Simulation summary

We ran DD-r2SCANH with spin-orbit coupling on perovskite NaSbO3 and found that its Eg^dir − Eg (DD-r2SCANH) is 0.00 eV. We ran DD-r2SCANH with spin-orbit coupling on GeSb2Br2 (space group P-3m1) and found that its Eg^dir − Eg (DD-r2SCANH) is 0.00 eV.